First-principles data

| Crystal | Space group | Method | Remark | Result |
|---|---|---|---|---|
| orthorhombic Sr3CoTaO7 | Aea2 | PBE+U | - | magnetic moment 0.00 μB/formula unit |
| 6H-perovskite Ba3FeIr2O9 | - | r2SCAN meta-GGA | - | magnetic moment per formula unit 0.00 μB |
| MnFeAu8Zn6 | I4/mmm | r2SCAN-L | another spin order may be lower | net moment 7.25 μB/formula unit |
| CuNiS2 | R3m | r2SCAN+rVV10 | - | magnetic moment 1.03 μB/formula unit |
| tetragonal YRh2Si2 | I4/mmm | r2SCAN meta-GGA | - | magnetic moment 0.00 μB per formula unit |
| YZrSi2 | P21/m | r2SCAN meta-GGA | - | magnetic moment 0.00 μB per formula unit |
| orthorhombic MgCuO2 | Pmn21 | DFT-LDA | another spin order may be lower | magnetic moment 0.72 μB per formula unit |
| hexagonal Ta4OsC3 | P63/mmc | r2SCAN meta-GGA | - | net moment 0.00 μB/formula unit |
| trigonal Pb3FeSb8O24 | P-31m | r2SCAN+U+rVV10 | the magnetic order is undecided | net magnetic moment 4.00 μB/formula unit |
| Ca12Ga8Al3Si12AsN36 | P1 | r2SCAN meta-GGA | - | total spin moment 0.00 μB per formula unit |
| tetragonal K3In2AlTe6 | I4/mcm | r2SCAN+rVV10 | - | net moment per formula unit 0.00 μB |
| cubic VAg3 | Pm-3m | LAK | another spin order may be lower | magnetic moment per formula unit 3.84 μB |